Computed values

orthorhombic Mg₂Zn₃Se₄Te in Imm2, #44, pressure: 6 GPa by DFT-PBEsol → lowest optical phonon at the zone centre (negative if imaginary) 25.38 cm⁻¹, mean electronic relative permittivity 6.460, long-wavelength refractive index (mean over directions) 2.542
rhombohedral BiGaF₆ in R3̄, #148 by DFT-PBEsol → lowest optical phonon at the zone centre (negative if imaginary) 101.0 cm⁻¹, mean electronic relative permittivity 2.651, long-wavelength refractive index (mean over directions) 1.628, birefringence (extraordinary less ordinary index) 0.018